Calculated properties

Crystal, Symmetry, Theory, Remark, Result
amorphous Zn65In30Ga5 oxide, -, r2SCAN+rVV10, a learned potential made the glass, Cahill-Pohl minimum thermal conductivity at 300 K 0.91 W/(m K); Cahill-Pohl minimum thermal conductivity at high temperature 1.0 W/(m K); longitudinal speed of sound 5.01 km/s; transverse speed of sound 2.42 km/s
BaTmFe4O7, P21, r2SCAN+U, -, other spins edge below the valence band top 0.09 eV; other spins edge above the conduction band bottom 0.16 eV